1. tetragonal MgVGe (P4/nmm, #129), at 4 GPa: PBEsol+DMFT Sommerfeld coefficient γ 4.263 mJ/(mol K²)
2. orthorhombic HfWTi₂O₈ (Cmmm, #65), (010) slab, 10.0 Å film: PBEsol+DMFT Sommerfeld coefficient γ 28.55 mJ/(mol K²)
3. TaNb₂Co₉, (0001) slab, about 12 Å thick (on the ordered crystal's own axes), with Ir for the outermost Co: PBEsol+DMFT Sommerfeld coefficient γ 41.62 mJ/(mol K²)
4. tetragonal Ag₂CdVTe₄ (I4̄2m, #121): PBEsol+DMFT Sommerfeld coefficient γ 31.520 mJ/(mol K²)
5. tetragonal V₈Pd (I4/mmm, #139): PBEsol+DMFT Sommerfeld coefficient γ 27.684 mJ/(mol K²)
6. orthorhombic WTaMo₄ (Cmmm, #65): PBEsol+DMFT Sommerfeld coefficient γ 7.476 mJ/(mol K²)
7. C15 YNi₂: PBEsol+DMFT Sommerfeld coefficient γ 3.093 mJ/(mol K²)
8. monoclinic Rh₂Co₃Ni (C2/m, #12), +1% uniaxial strain along [001]: PBEsol+DMFT Sommerfeld coefficient γ 81.72 mJ/(mol K²)